DFT results

Within DFT (LDA), MnFeAl12 (Amm2) is found to have a N(E) within ~0.4 eV of EF of 0.310 states/eV per atom.